{"formula": "TiNbMo6", "sg": "Amm2", "xc": "PET-OMAD-S (machine-learned potential)", "unit-cell volume (16 atoms) [Å³]": 248.3}
{"formula": "Zn3Al2Ge3N8", "sg": "Cmm2", "xc": "PET-OMAD-S (machine-learned potential)", "unit cell volume [Å³]": 361.3, "number of atoms in the cell": 32, "volume per atom [Å³]": 11.29}
{"formula": "SnSiO4", "sg": "P3121", "xc": "r2SCAN meta-GGA", "conventional cell volume [Å³]": 260.5, "number of formula units Z": 3, "volume per atom [Å³]": 14.47}
{"formula": "ZrIrRhIn", "sg": "I-4m2", "xc": "HSE12s", "volume of the conventional unit cell [Å³]": 133.9, "number of formula units Z": 2}
{"formula": "Pd4ZnGaP", "sg": "P4/mmm", "xc": "r²SCAN-L", "unit-cell volume (7 atoms) [Å³]": 105.6}
{"formula": "Ta3Nb2Rh", "sg": "P4/mmm", "xc": "r2SCAN meta-GGA", "unit cell volume [Å³]": 103.6, "number of formula units Z": 1}
{"formula": "LaAgOTe", "sg": "P4/nmm", "xc": "HSE06 hybrid DFT", "unit-cell volume (8 atoms) [Å³]": 178.7}
{"formula": "titanium dibromide", "sg": "C2/m", "xc": "r²SCAN+D3(BJ)", "volume of the conventional unit cell [Å³]": 280.6, "number of atoms in the cell": 12}
{"formula": "Bi2RuAlO6", "sg": "Fm-3m", "xc": "PET-OMat-S (machine-learned potential)", "conventional cell volume (Z = 4) [Å³]": 467.6, "volume per atom [Å³]": 11.69}
{"formula": "LiBa2ReN4", "sg": "P21/m", "xc": "r2SCAN meta-GGA", "unit-cell volume [Å³]": 276.6, "number of formula units Z": 2, "volume per atom [Å³]": 17.29}
{"formula": "NiCu", "sg": "P-6m2", "xc": "DFT (PBEsol)", "cell volume V [Å³]": 21.56, "number of formula units Z": 1, "volume per atom [Å³]": 10.78}
{"formula": "WSeBr4", "sg": "Cc", "xc": "r2SCAN meta-GGA", "unit cell volume (24 atoms) [Å³]": 806.2, "volume per atom [Å³]": 33.59}
{"formula": "Ti2Nb2C3", "sg": "C2/m", "xc": "r2SCAN meta-GGA", "volume of the unit cell (14 atoms) [Å³]": 168.7, "volume per atom [Å³]": 12.05}
{"formula": "Au6In3Sb2", "sg": "P21/c", "xc": "r²SCAN+D3(BJ)-ATM", "volume of the conventional unit cell (Z = 2) [Å³]": 479.9}
{"formula": "CaF2-type nickel disilicide", "xc": "DFT (PBEsol)", "volume of the unit cell [Å³]": 157.4, "number of atoms in the cell": 12}
{"formula": "LiBaAs", "sg": "P-6m2", "xc": "r2SCAN meta-GGA", "conventional cell volume (Z = 1) [Å³]": 81.57, "volume per atom [Å³]": 27.19}